Compound, Space group, Functional, Result
Ag1 Cu1 Pd1 Sn1, "F-43m, cubic", PBEsol, unit cell volume (Z = 4) 254.4 Å³
MgAl2O4, R3m, PBEsol, volume of the unit cell (hexagonal axes) 397.1 Å³; number of formula units Z 6
stishovite (SiO₂), -, rigid-ion Morse (force field), unit cell volume (Z = 2) 50.12 Å³; volume per atom 8.353 Å³
FePtCu2, P4mm, EAM (force field), unit-cell volume (Z = 1) 48.82 Å³
PbSnS2, Fd-3m, MACE-MPA-0 (machine-learned potential), unit-cell volume (64 atoms) 1676 Å³
CuMoO4, Cmcm, r2SCAN+U, unit cell volume (24 atoms) 307.7 Å³
Co1 Ni1 Pt1, "Imm2, orthorhombic", PET-OMat-S (machine-learned potential), unit cell volume 75.40 Å³; number of formula units Z 2
Co3 Mo1 Ti3 V3 W2, "Imm2, orthorhombic", SevenNet-0 (machine-learned potential), cell volume (24 atoms) 334.3 Å³
Ni1 O2 Y2, "I4/mmm, tetragonal", r2SCAN, unit-cell volume 173.9 Å³; number of atoms in the cell 10
S6 Ti2 Zr1, "R-3, rhombohedral", r2SCAN+rVV10, unit-cell volume (hexagonal axes) 552.7 Å³; number of formula units Z 3
S6 Sn1 Ta1 Zr1, "Cm, monoclinic", rev-vdW-DF2, volume of the unit cell 392.4 Å³; number of atoms in the cell 18
Ce2 O4 Si1 Te1, "Pbcm, orthorhombic", r2SCAN+U, cell volume 528.0 Å³; number of atoms in the cell 32
luzonite-type In₀.₂₅Ga₀.₇₅P, "P-43m, cubic", GFN1-xTB (tight binding), unit cell volume 185.1 Å³; number of atoms in the cell 8
Ag1 Ba1 F6 Ni1, "C2, monoclinic", PBEsol, unit cell volume (18 atoms) 291.4 Å³
Cd3 S2 Te2 Zn1, "Pm, monoclinic", PET-MAD-S 1.6 (machine-learned potential), volume of the conventional unit cell 227.3 Å³; number of formula units Z 1
Hf1 Te8 Ti1 W1 Zr1, "C2, monoclinic", r2SCAN+rVV10, unit cell volume (24 atoms) 679.6 Å³; volume per atom 28.32 Å³
Ce1 O4 V1, "I4₁/amd, tetragonal", r2SCAN+U, unit cell volume (24 atoms) 355.9 Å³
Au1 Cl2 I1 Rb4, "P2/m, monoclinic", rev-vdW-DF2, volume of the conventional unit cell 328.6 Å³; number of atoms in the cell 8
CsCl-type ThSb, -, r2SCAN, unit-cell volume 58.20 Å³; number of atoms in the cell 2; volume per atom 29.10 Å³
Ni1 Pd1 Sr1 Zn1, "R3m, rhombohedral", MACE-MPA-0 (machine-learned potential), volume of the conventional unit cell (hexagonal axes) 257.4 Å³; number of atoms in the cell 12
C1 Ge1 Si6, "Pm, monoclinic", HISS, unit cell volume 139.0 Å³; number of formula units Z 1; volume per atom 17.38 Å³
Be3 S5 Se2 Zn4, "R3m, rhombohedral", MACE-MPA-0 (machine-learned potential), "unit-cell volume (hexagonal axes, 42 atoms) 786.5 Å³; volume per atom 18.73 Å³"
La5 O9 Y1, "P3m1, trigonal", PBE, cell volume V (Z = 1) 242.0 Å³
Co4 Mo1 Nb1, "F-43m, cubic", r2SCAN, volume of the unit cell 289.4 Å³; number of formula units Z 4